First-principles data

We ran r2SCAN on SrRh2B2 [Fddd] and found that its bulk modulus is 152 GPa.
We ran r2SCAN on Ba4Pd2Au [I-42d] and found that its bulk modulus is 26 GPa.
When Ag5Co3F12 [P-62m] is calculated with r²SCAN+U, the bulk modulus is 68 GPa.
When LiSrCuClF5 [P1] is calculated with SevenNet-0 (machine-learned potential), the bulk modulus is 44 GPa.
We ran r²SCAN+rVV10 on CdInSbTe [R3m] and found that its bulk modulus is 44 GPa.
When GaV3O9 [C2/c] is calculated with r2SCAN, the bulk modulus is 44 GPa.
We ran r²SCAN+rVV10 on Bi2S6O21 [P-1] and found that its bulk modulus is 37 GPa.
We ran PET-OMat-S (machine-learned potential) on Hf2Cu2PbSiAs2 [P-4m2] and found that its bulk modulus is 118 GPa.
We ran r2SCAN on TiTaW4 [Cmmm] and found that its bulk modulus is 253 GPa.
When LuFe2O4 [Pm] is calculated with r²SCAN+U, the bulk modulus is 166 GPa. Experimentally, LuFe2O4 (Pm) has a bulk modulus of 170 GPa (M2 monoclinic Pm high-pressure form, powder, 298 K, high-pressure phase, extrapolated to zero pressure, synchrotron XRD).
When Bi2GeS4 [R-3m] is calculated with r²SCAN+rVV10, the bulk modulus is 40 GPa.
We ran r²SCAN+rVV10 on Li4Ba3Bi4 [Immm] and found that its bulk modulus is 31 GPa.
When MgPtCuSn [F-43m] is calculated with PBEsol, the bulk modulus is 123 GPa.
We ran PBEsol on Rb2InBiIBr5 [P1] and found that its bulk modulus is 14 GPa.
We ran r2SCAN on Ta2Pd9Ag [P4/mmm] and found that its bulk modulus is 194 GPa.
We ran PBEsol on GaAl2As2Sb [Pm] and found that its bulk modulus is 65 GPa.